* Cu4KAsS4 (P2_1): MS2 conventional cell volume (Z = 2) 382.2 Å³
* CuKO2 (Cmcm): r2SCAN meta-GGA conventional cell volume 276.2 Å³, number of atoms in the cell 16
* Al3Ga3P2As4 (Cm): optB88-vdW conventional cell volume (Z = 2) 547.2 Å³
* Ga3B2P3Sb2 (R3m): PET-OMAD-S (machine-learned potential) conventional cell volume (hexagonal axes) 574.9 Å³, number of formula units Z 3
* BaCa2Br6 (P-31m): r2SCAN meta-GGA conventional cell volume (9 atoms) 332.7 Å³
* MoCu2O5 (Cmce): r2SCAN+U conventional cell volume 864.0 Å³, number of atoms in the cell 64
* NpK3S4 (P2/c): r2SCAN+rVV10 conventional cell volume (16 atoms) 447.5 Å³, volume per atom 27.97 Å³
* AlAgPdY3Mg3 (P-6): BEEF-vdW conventional cell volume (Z = 1) 209.6 Å³
* BiLiSe2 (R-3m): r2SCAN meta-GGA conventional cell volume (hexagonal axes, Z = 3) 291.7 Å³
* AlZn2La3 (P4/mmm): PET-OMat-S (machine-learned potential) conventional cell volume 161.3 Å³, number of formula units Z 1
* MoCr2Nb2Ta (Cmmm): MACE-MPA-0 (machine-learned potential) conventional cell volume (Z = 2) 186.9 Å³
* Y2MgB6 (P6/mmm): r2SCAN+SOC conventional cell volume 102.5 Å³, number of formula units Z 1
* AgMo3 (Pm-3m): r2SCAN meta-GGA conventional cell volume (Z = 1) 62.79 Å³
* 1T-LiTiS2 (P-3m1): DFT (PBEsol) conventional cell volume (Z = 1) 61.42 Å³
* FePt2Ni9 (P4/mmm): EAM (force field) conventional cell volume 135.3 Å³, number of atoms in the cell 12, volume per atom 11.27 Å³
* ScGeSe3 (Cmc2_1): vdW-DF-C09 conventional cell volume (Z = 4) 479.6 Å³